{"compound": "L12 MnNi3", "system": "+0.8% biaxial strain in the (001) plane", "method": "HSE12s", "remark": "doubtful: the cell isn't fully relaxed", "theoretical band gap [eV]": 0.00, "lab value": "unstrained MnNi3 (ordered fcc, Pm-3m): band gap = 0 eV (metallic, no gap)"}
{"compound": "MgRh3Al2 (001) surface", "space_group": "P4/mmm, tetragonal", "system": "Rh termination above Al", "method": "DFT-r2SCAN", "work function [eV]": 4.09}
{"compound": "GaSb (110) with a K (110) overlayer", "method": "r2SCAN+rVV10", "shortest distance across [Å]": 3.20, "interface dipole [eV]": -1.88}
{"compound": "LaCo4Ge4", "space_group": "I4/m, tetragonal", "method": "DFT-r2SCAN", "elastic constant (C16) [GPa]": -21.6}
{"compound": "RhPtZn4Si2", "space_group": "P-6m2", "method": "DFT-r2SCAN", "bulk modulus [GPa]": 151}
{"compound": "BaMn3FeF11", "space_group": "R3", "method": "DFT-r2SCAN", "remark": "the magnetic order is undecided", "largest atomic moment [μB]": 4.14, "magnetisation [T]": 0.52, "lead of parallel spins over the best other order [meV per magnetic atom]": -24}
{"compound": "Ba2SnSbO6", "space_group": "Fm-3m, cubic", "method": "DFT-r2SCAN", "states at Fermi level with spin-orbit coupling [per eV per atom]": 0.08}
{"compound": "Fe9Al2Ge", "space_group": "P-3m1, trigonal", "method": "PET-OMat-S (machine-learned potential)", "shear modulus (Hill average) [GPa]": 55.72, "Young's modulus (Hill average) [GPa]": 146.9, "elastic constant C11 [GPa]": 253.9, "elastic constant C12 [GPa]": 90.70, "elastic constant C13 [GPa]": 59.37, "elastic constant C33 [GPa]": 286.9}